With r²SCAN, we obtain for Cd3Mg3S4Se2 (C2/m, monoclinic) (remark: doubtful) a CBM effective mass of 0.28 m₀.